DFT results

PET-MAD-S 1.6 (machine-learned potential) run on W3MoSi8 [Cmmm] finished: conventional cell volume (24 atoms) = 319.5 Å³
PET-MAD-S 1.6 (machine-learned potential) run on palladium germanide Pd₄Ge [Cmmm, #65] finished: conventional cell volume = 158.1 Å³, number of formula units Z = 2
r2SCAN run on strontium tin oxide Sr₃SnO₄ [Pca2₁, #29] finished: conventional cell volume = 566.1 Å³, number of atoms in the cell = 32, volume per atom = 17.69 Å³
r2SCAN+rVV10 run on C2 N2 Se2 Sn1 [P-1, #2] finished: conventional cell volume = 294.2 Å³, number of atoms in the cell = 14
LDA run on ordered In₀.₂₅Ga₀.₇₅Sb [P3m1, #156] finished: conventional cell volume = 468.2 Å³, number of atoms in the cell = 16, volume per atom = 29.26 Å³
PET-OMat-S (machine-learned potential) run on magnesium indium oxide (MgIn₂O₄) [R3m, #160] finished: conventional cell volume (hexagonal axes, Z = 6) = 551.8 Å³
r2SCAN run on Ca2CuO2Cl2 [I4/mmm] finished: conventional cell volume = 225.7 Å³, number of atoms in the cell = 14
r2SCAN run on lutetium hafnium vanadium oxide Lu₃HfV₄O₁₂ [P2₁/m, #11] finished: conventional cell volume = 433.6 Å³, number of formula units Z = 2
PBEsol run on Au5Ag4In2 [Pbam] finished: conventional cell volume (22 atoms) = 397.6 Å³, volume per atom = 18.07 Å³
r2SCAN run on Ca3Pt4Si4 [Immm] finished: conventional cell volume (22 atoms) = 427.0 Å³
r2SCAN+D4 run on 2H-MoSe2 [P63/mmc] finished: conventional cell volume = 137.5 Å³, number of formula units Z = 2
mBEEF run on Ni2CuGa3 [P-3m1] finished: conventional cell volume = 73.87 Å³, number of formula units Z = 1
r2SCAN run on sodium uranium oxide Na₄UO₅ [I4/m, #87] finished: conventional cell volume = 259.8 Å³, number of atoms in the cell = 20
PBEsol run on potassium palladium selenide K₂Pd₃Se₄ [Fddd, #70] finished: conventional cell volume = 1778 Å³, number of formula units Z = 8
r2SCAN run on ordered Zr₀.₅Ti₀.₅O₂ [P2/c, #13] finished: conventional cell volume = 154.3 Å³, number of atoms in the cell = 12
r2SCAN run on cesium iodate (CsIO₃) [R3m, #160] finished: conventional cell volume (hexagonal axes, Z = 3) = 307.1 Å³, volume per atom = 20.47 Å³
r2SCAN run on intermetallic IrCo₄Ag₃ [P3m1, #156] finished: conventional cell volume (8 atoms) = 110.0 Å³
PBE run on gadolinium rhodium silicide GdRh₂Si₂ [I4/mmm, #139] finished: conventional cell volume = 166.7 Å³, number of formula units Z = 2
PBE+D3(BJ) run on silica (SiO₂) [I4/mcm, #140] finished: conventional cell volume = 153.7 Å³, number of formula units Z = 4
r2SCAN run on magnesium mercury telluride MgHg₅Te₆ [P3m1, #156] finished: conventional cell volume (Z = 1) = 424.0 Å³
optB88-vdW run on Ag3InGa2Te6 [C2] finished: conventional cell volume (24 atoms) = 802.4 Å³
LAK run on Ti8V3CrIr4 [Pm-3m] (remark: doubtful) finished: conventional cell volume (16 atoms) = 246.4 Å³
PET-OMAD-S (machine-learned potential) run on intermetallic TaRhNi₂ [P4/mmm, #123] finished: conventional cell volume (4 atoms) = 50.91 Å³
PET-OMat-S (machine-learned potential) run on intermetallic Ru₃Ga [Fm-3m, #225] finished: conventional cell volume (Z = 4) = 227.1 Å³, volume per atom = 14.19 Å³
r2SCAN+U run on barium cobalt niobium oxide BaCoNbO₅ [C2/c, #15] finished: conventional cell volume = 461.8 Å³, number of atoms in the cell = 32
r2SCAN run on calcium nickel cobalt nitride Ca₂NiCoN₂ [P4₂/mnm, #136] finished: conventional cell volume = 176.2 Å³, number of formula units Z = 2, volume per atom = 14.68 Å³
r2SCAN run on La2NiPt4Sb3 [P-4m2] finished: conventional cell volume = 216.2 Å³, number of atoms in the cell = 10
HSE06 run on La2RhPd [Amm2] finished: conventional cell volume (8 atoms) = 196.6 Å³
PET-OMat-S (machine-learned potential) run on ZrGe2Si3N8 [R-3m] finished: conventional cell volume (hexagonal axes, Z = 3) = 420.1 Å³
HSE06 run on europium(III) tungstate (Eu₂W₃O₁₂) [C2/c, #15] finished: conventional cell volume = 960.2 Å³, number of formula units Z = 4, volume per atom = 14.12 Å³
r2SCAN run on copper silicide Cu₈Si [Fm-3m, #225] finished: conventional cell volume (Z = 28) = 2928 Å³
PBEsol run on ordered In₀.₅Al₀.₅Te [I4/mcm, #140] finished: conventional cell volume (16 atoms) = 463.0 Å³, volume per atom = 28.94 Å³